Computed values

[PET-MAD-S 1.6 (machine-learned potential)] In2Te3 [P6_1, #169]: unit cell volume = 1098 Å³, number of atoms in the cell = 30
[DFT (r2SCAN)] NaAu4Sb2 [R-3m, #166]: unit cell volume (hexagonal axes, Z = 3) = 479.3 Å³
[PET-OMat-S (machine-learned potential)] Ba2ZrHfO6 [Fm-3m]: unit cell volume = 600.3 Å³, number of formula units Z = 4, volume per atom = 15.01 Å³
[MS2] tetragonal scheelite BiVO4 [I4_1/a, #88]: unit cell volume (24 atoms) = 303.1 Å³